DFT results

F$_2$La$_2$OSe (space group R$\bar{3}$m), n-type carriers by HSE06 + spin-orbit coupling → peak τ-scaled power factor σS²/τ at 300 K 7.3 ×10¹⁰ W/(m K² s), peak τ-scaled power factor σS²/τ at 600 K 14 ×10¹⁰ W/(m K² s), peak τ-scaled power factor σS²/τ at 900 K 18 ×10¹⁰ W/(m K² s)
AgF (space group Pm-3m), electrons by r2SCAN + spin-orbit coupling (remark: The undoped crystal's own electrons and holes change the coefficient by 10 μV/K or more up to 10¹⁹ per cm³ at 300 K, up to 10²⁰ at 600 K and up to 10²⁰ at 900 K, and the second set's often at heavier doping and lower temperature too. Those values hang on the overlap, and on giving electrons and holes the same relaxation time. r2SCAN can close a real gap. HSE06 gives these bands a gap of 1.18 eV) → thermoelectric power at 300 K and a carrier density of 1e+18 cm⁻³ -24 μV K⁻¹, thermoelectric power at 300 K and a carrier density of 1e+19 cm⁻³ -28 μV K⁻¹, thermoelectric power at 300 K and a carrier density of 1e+20 cm⁻³ -44 μV K⁻¹